Simulation summary

monolayer PtSe2 on TiN(110) by r²SCAN+rVV10 (remark: the sheet didn't stay whole) -> unrelaxed work of separation 1.57 J/m², spacing 2.49 Å, work function of the contact 3.10 eV, change of vacuum level on adding the sheet 1.71 eV
Sb (0001)/monolayer ZrS2 contact by r²SCAN+rVV10 -> unrelaxed work of separation 0.283 J/m², spacing 3.268 Å, work function of the contact 4.204 eV
ZrSiS/monolayer HfS2 contact by r²SCAN+rVV10 -> unrelaxed work of separation 0.260 J/m², spacing 3.29 Å, work function of the contact 4.823 eV, change of vacuum level on adding the sheet 0.336 eV
monolayer SnS on Ti(10-11) by r²SCAN+rVV10 (remark: the sheet didn't stay whole) -> unrelaxed work of separation 5.126 J/m², work function of the contact 4.150 eV, change of vacuum level on adding the sheet 0.218 eV
Pd (110)/monolayer PtTe2 contact by r²SCAN+rVV10 -> unrelaxed work of separation 2.222 J/m², spacing 1.972 Å, work function of the contact 4.850 eV
monolayer SnO on ZrN(100) by r²SCAN+rVV10 -> unrelaxed work of separation 0.799 J/m², spacing 3.04 Å, work function of the contact 2.28 eV, change of vacuum level on adding the sheet 0.981 eV
Ta2Se/monolayer GaTe contact by r²SCAN+rVV10 -> unrelaxed work of separation 0.291 J/m², spacing 3.499 Å, work function of the contact 3.760 eV, change of vacuum level on adding the sheet 0.122 eV
Mo (100)/monolayer h-BN contact by r²SCAN+rVV10 -> unrelaxed work of separation 1.462 J/m², spacing 2.30 Å, work function of the contact 3.919 eV, change of vacuum level on adding the sheet -0.602 eV
monolayer α-In2Se3 (tetrahedral In down) on Zn(0001) by r²SCAN+rVV10 -> unrelaxed work of separation 0.323 J/m², spacing 3.32 Å, work function of the contact 4.340 eV, change of vacuum level on adding the sheet 1.244 eV
As (0001)/monolayer α-In2Se3 (octahedral In down) contact by r²SCAN+rVV10 -> unrelaxed work of separation 0.273 J/m², spacing 3.25 Å, work function of the contact 4.73 eV, change of vacuum level on adding the sheet -0.829 eV
Sb (0001)/monolayer SnSe contact by r²SCAN+rVV10 -> unrelaxed work of separation 0.364 J/m², spacing 3.19 Å, work function of the contact 4.16 eV, change of vacuum level on adding the sheet -0.0114 eV
Ti2CCl2/monolayer GaTe contact by r²SCAN+rVV10 -> unrelaxed work of separation 0.227 J/m², spacing 3.64 Å, work function of the contact 4.37 eV, change of vacuum level on adding the sheet 0.0481 eV
1T-TaSe2/monolayer Sb2Te3 contact by r²SCAN+rVV10 -> unrelaxed work of separation 0.293 J/m², spacing 3.38 Å, work function of the contact 4.85 eV
CoSi2 (111)/monolayer antimonene contact by r²SCAN+rVV10 -> unrelaxed work of separation 0.428 J/m², spacing 2.852 Å, work function of the contact 5.022 eV, change of vacuum level on adding the sheet -0.489 eV
NbC (100)/monolayer ZrS3 contact by r²SCAN+rVV10 -> unrelaxed work of separation 0.685 J/m², spacing 3.007 Å, work function of the contact 3.723 eV, change of vacuum level on adding the sheet 0.968 eV
Mo (110)/monolayer GaTe contact by r²SCAN+rVV10 -> unrelaxed work of separation 1.36 J/m², spacing 2.55 Å, work function of the contact 4.62 eV, change of vacuum level on adding the sheet -0.412 eV
Au (100)/monolayer SnS2 contact by r²SCAN+rVV10 -> unrelaxed work of separation 0.719 J/m², spacing 2.396 Å, work function of the contact 5.162 eV, change of vacuum level on adding the sheet -0.066 eV
monolayer WSi2N4 on Ag(111) by r²SCAN+rVV10 -> unrelaxed work of separation 0.456 J/m², spacing 3.074 Å, work function of the contact 4.552 eV, change of vacuum level on adding the sheet -1.102 eV
Ru (10-10)/monolayer MoSSe (S side down) contact by r²SCAN+rVV10 -> unrelaxed work of separation 1.75 J/m², spacing 2.08 Å, work function of the contact 4.84 eV, change of vacuum level on adding the sheet -0.565 eV
TiN (100)/monolayer WSSe (S side down) contact by r²SCAN+rVV10 -> unrelaxed work of separation 0.658 J/m², spacing 2.971 Å, work function of the contact 2.860 eV, change of vacuum level on adding the sheet 0.645 eV
Ti3C2Cl2/monolayer MoSe2 contact by r²SCAN+rVV10 -> unrelaxed work of separation 0.271 J/m², spacing 3.447 Å, work function of the contact 4.531 eV, change of vacuum level on adding the sheet 0.100 eV
NbC (100)/monolayer α-In2Se3 (octahedral In down) contact by r²SCAN+rVV10 (remark: the sheet didn't stay whole) -> unrelaxed work of separation 0.968 J/m², spacing 2.86 Å, work function of the contact 3.68 eV, change of vacuum level on adding the sheet 0.153 eV
monolayer MoTe2 on NbSe2 by r²SCAN+rVV10 -> unrelaxed work of separation 0.363 J/m², spacing 3.39 Å, work function of the contact 5.80 eV, change of vacuum level on adding the sheet -0.725 eV
NbSe2/monolayer MoSe2 contact by r²SCAN+rVV10 -> unrelaxed work of separation 0.309 J/m², spacing 3.401 Å, work function of the contact 5.806 eV, change of vacuum level on adding the sheet -0.337 eV